First-principles data

With r2SCAN, we obtain for Ag6ZnF12 in R-3 a states at the Fermi level per eV per atom of its element (Ag 4d) of 0.73, a states at the Fermi level per eV per atom of its element (Zn 3d) of 0.054 and a states at the Fermi level per eV per atom of its element (F 2p) of 0.18. Calculations on La3FeSn in Pm-3m, no. 221 with r2SCAN yield a states at the Fermi level per eV per atom of its element (La 5d) of 0.41, a states at the Fermi level per eV per atom of its element (La 4f) of 0.066, a states at the Fermi level per eV per atom of its element (Fe 3d) of 0.44, a states at the Fermi level per eV per atom of its element (Sn 5s) of 0.004 and a states at the Fermi level per eV per atom of its element (Sn 5p) of 0.14. Calculations on VPdPt in Imm2, no. 44 with r2SCAN yield a states at the Fermi level per eV per atom of its element (V 3d) of 0.93, a states at the Fermi level per eV per atom of its element (Pd 4d) of 0.23 and a states at the Fermi level per eV per atom of its element (Pt 5d) of 0.24. Calculations on YIr4Ga6 in P-6m2, no. 187 with r2SCAN yield a states at the Fermi level per eV per atom of its element (Y 4d) of 0.58, a states at the Fermi level per eV per atom of its element (Ir 5d) of 0.40, a states at the Fermi level per eV per atom of its element (Ga 4s) of 0.047 and a states at the Fermi level per eV per atom of its element (Ga 4p) of 0.28. Calculations on La2PdCu3Sn4 in P-4m2 with r2SCAN yield a states at the Fermi level per eV per atom of its element (La 5d) of 0.64, a states at the Fermi level per eV per atom of its element (La 4f) of 0.10, a states at the Fermi level per eV per atom of its element (Pd 4d) of 0.29, a states at the Fermi level per eV per atom of its element (Cu 3d) of 0.11, a states at the Fermi level per eV per atom of its element (Sn 5s) of 0.059 and a states at the Fermi level per eV per atom of its element (Sn 5p) of 0.39. Calculations on La6ScGe2S14 in P3, no. 143 with r2SCAN yield a states at the Fermi level per eV per atom of its element (La 5d) of 0.22, a states at the Fermi level per eV per atom of its element (La 4f) of 0.087, a states at the Fermi level per eV per atom of its element (Sc 3d) of 0.65, a states at the Fermi level per eV per atom of its element (Ge 4s) of 0.31, a states at the Fermi level per eV per atom of its element (Ge 4p) of 0.011 and a states at the Fermi level per eV per atom of its element (S 3p) of 0.065. Calculations on vanadium disilicide (VSi2) in I4/mmm, no. 139 with r2SCAN yield a states at the Fermi level per eV per atom of its element (V 3d) of 0.84 and a states at the Fermi level per eV per atom of its element (Si 3p) of 0.11. Calculations on CaGe in Cmcm, no. 63 with r2SCAN yield a states at the Fermi level per eV per atom of its element (Ca 3d) of 0.39, a states at the Fermi level per eV per atom of its element (Ge 4s) of 0.029 and a states at the Fermi level per eV per atom of its element (Ge 4p) of 0.28. With r2SCAN, we obtain for MgMn4Pd5 in Pmmm, no. 47 a states at the Fermi level per eV per atom of its element (Mn 3d) of 0.11 and a states at the Fermi level per eV per atom of its element (Pd 4d) of 0.046. Calculations on V2Ni9Ag in P4/mmm, no. 123 with r2SCAN yield a states at the Fermi level per eV per atom of its element (V 3d) of 0.30, a states at the Fermi level per eV per atom of its element (Ni 3d) of 0.35 and a states at the Fermi level per eV per atom of its element (Ag 4d) of 0.14. With r2SCAN, we obtain for LaMgRh in Pnma a states at the Fermi level per eV per atom of its element (La 5d) of 0.72, a states at the Fermi level per eV per atom of its element (La 4f) of 0.077 and a states at the Fermi level per eV per atom of its element (Rh 4d) of 0.23. With r2SCAN, we obtain for Nb2Au in Fmmm, no. 69 a states at the Fermi level per eV per atom of its element (Nb 4d) of 0.68 and a states at the Fermi level per eV per atom of its element (Au 5d) of 0.15. With r2SCAN+rVV10, we obtain for MnH2Se2 in C2/m, no. 12 a states at the Fermi level per eV per atom of its element (Mn 3d) of 0.11, a states at the Fermi level per eV per atom of its element (H 1s) of 0.001 and a states at the Fermi level per eV per atom of its element (Se 4p) of 0.16. Calculations on Sr2Pt2Al in Fdd2, no. 43 with r2SCAN yield a states at the Fermi level per eV per atom of its element (Sr 4d) of 0.34, a states at the Fermi level per eV per atom of its element (Pt 5d) of 0.19 and a states at the Fermi level per eV per atom of its element (Al 3p) of 0.83. Calculations on TbScGe in I4/mmm, no. 139 with r2SCAN yield a states at the Fermi level per eV per atom of its element (Tb 5d) of 0.49, a states at the Fermi level per eV per atom of its element (Sc 3d) of 0.84, a states at the Fermi level per eV per atom of its element (Ge 4s) of 0.006 and a states at the Fermi level per eV per atom of its element (Ge 4p) of 0.13. Calculations on Hf4CuAu in P4/mmm, no. 123 with r2SCAN yield a states at the Fermi level per eV per atom of its element (Hf 5d) of 0.40, a states at the Fermi level per eV per atom of its element (Cu 3d) of 0.058 and a states at the Fermi level per eV per atom of its element (Au 5d) of 0.051. With r2SCAN, we obtain for MgRuCuGa in Pmmm, no. 47 a states at the Fermi level per eV per atom of its element (Ru 4d) of 0.63, a states at the Fermi level per eV per atom of its element (Cu 3d) of 0.10, a states at the Fermi level per eV per atom of its element (Ga 4s) of 0.017 and a states at the Fermi level per eV per atom of its element (Ga 4p) of 0.32. With r2SCAN, we obtain for VCoRu2 in P4/mmm, no. 123 a states at the Fermi level per eV per atom of its element (V 3d) of 0.66, a states at the Fermi level per eV per atom of its element (Co 3d) of 0.90 and a states at the Fermi level per eV per atom of its element (Ru 4d) of 0.87. Calculations on Cu4AuAl in C2/m, no. 12 with r2SCAN yield a states at the Fermi level per eV per atom of its element (Cu 3d) of 0.10, a states at the Fermi level per eV per atom of its element (Au 5d) of 0.082 and a states at the Fermi level per eV per atom of its element (Al 3p) of 0.46. Calculations on Y4Fe3IrSi4 in P-4m2, no. 115 with r2SCAN yield a states at the Fermi level per eV per atom of its element (Y 4d) of 0.73, a states at the Fermi level per eV per atom of its element (Fe 3d) of 0.78, a states at the Fermi level per eV per atom of its element (Ir 5d) of 0.13 and a states at the Fermi level per eV per atom of its element (Si 3p) of 0.17. Calculations on Ca2YSe3 in P-3m1, no. 164 with r2SCAN+rVV10 yield a states at the Fermi level per eV per atom of its element (Ca 3d) of 0.16, a states at the Fermi level per eV per atom of its element (Y 4d) of 0.84 and a states at the Fermi level per eV per atom of its element (Se 4p) of 0.039. With r2SCAN, we obtain for Mg2Pd4Pt2P in I4/mmm, no. 139 a states at the Fermi level per eV per atom of its element (Pd 4d) of 0.30, a states at the Fermi level per eV per atom of its element (Pt 5d) of 0.34 and a states at the Fermi level per eV per atom of its element (P 3p) of 0.48. With r2SCAN, we obtain for Rh2AgSn2 in P4/mbm, no. 127 a states at the Fermi level per eV per atom of its element (Rh 4d) of 0.46, a states at the Fermi level per eV per atom of its element (Ag 4d) of 0.033, a states at the Fermi level per eV per atom of its element (Sn 5s) of 0.027 and a states at the Fermi level per eV per atom of its element (Sn 5p) of 0.20. Calculations on VCrRh6 in P-6m2 with r2SCAN yield a states at the Fermi level per eV per atom of its element (V 3d) of 0.54, a states at the Fermi level per eV per atom of its element (Cr 3d) of 1.02 and a states at the Fermi level per eV per atom of its element (Rh 4d) of 0.71. With r2SCAN, we obtain for Ti2ZnN in Cmcm, no. 63 a states at the Fermi level per eV per atom of its element (Ti 3d) of 0.91, a states at the Fermi level per eV per atom of its element (Zn 3d) of 0.020 and a states at the Fermi level per eV per atom of its element (N 2p) of 0.047. With r2SCAN, we obtain for CaY3Mg6 in P21/m, no. 11 a states at the Fermi level per eV per atom of its element (Ca 3d) of 0.71 and a states at the Fermi level per eV per atom of its element (Y 4d) of 1.17. With r2SCAN, we obtain for Sc4BSe3 in Cmmm, no. 65 a states at the Fermi level per eV per atom of its element (Sc 3d) of 0.47, a states at the Fermi level per eV per atom of its element (B 2p) of 0.10 and a states at the Fermi level per eV per atom of its element (Se 4p) of 0.045. With r2SCAN, we obtain for Y3Mg3Pd2Ga in P-62m, no. 189 a states at the Fermi level per eV per atom of its element (Y 4d) of 1.14, a states at the Fermi level per eV per atom of its element (Pd 4d) of 0.15, a states at the Fermi level per eV per atom of its element (Ga 4s) of 0.026 and a states at the Fermi level per eV per atom of its element (Ga 4p) of 0.84. With r2SCAN, we obtain for Zr2Mo3Ir in P63/mmc, no. 194 a states at the Fermi level per eV per atom of its element (Zr 4d) of 0.72, a states at the Fermi level per eV per atom of its element (Mo 4d) of 0.82 and a states at the Fermi level per eV per atom of its element (Ir 5d) of 0.68. Calculations on BaCuP in P63/mmc, no. 194 with r2SCAN yield a states at the Fermi level per eV per atom of its element (Ba 5d) of 0.13, a states at the Fermi level per eV per atom of its element (Cu 3d) of 0.015 and a states at the Fermi level per eV per atom of its element (P 3p) of 0.045. Calculations on Ta2NbRh in P4/mmm, no. 123 with r2SCAN yield a states at the Fermi level per eV per atom of its element (Ta 5d) of 0.67, a states at the Fermi level per eV per atom of its element (Nb 4d) of 0.89 and a states at the Fermi level per eV per atom of its element (Rh 4d) of 0.65. Calculations on Y9Al3N2 in P-3m1 with r2SCAN yield a states at the Fermi level per eV per atom of its element (Y 4d) of 0.95, a states at the Fermi level per eV per atom of its element (Al 3p) of 0.16 and a states at the Fermi level per eV per atom of its element (N 2p) of 0.091.